First-principles data

| Formula | Space group | Method | Result |
|---|---|---|---|
| Mg3Au4Sn | Im-3m | GGA-PBEsol | density of states within about 0.2 eV of the Fermi level 0.301 states/eV per atom |
| Ga₂LiPd | #225 | AM05 | density of states within about 0.2 eV of the Fermi level 0.225 states/eV per atom; mean Fermi velocity 10.68 10⁵ m/s |
| epsilon-Ag₃Sn | #59 | r²SCAN | density of states within about 0.2 eV of the Fermi level 0.272 states/eV per atom |
| Zr2SSe2Te | P3m1 | rVV10 | density of states within about 0.2 eV of the Fermi level 0.245 states/eV per atom; shear modulus (Hill average) 20.35 GPa; Young's modulus (Hill average) 50.90 GPa; elastic constant C11 95.10 GPa; elastic constant C12 22.32 GPa; elastic constant C13 13.07 GPa |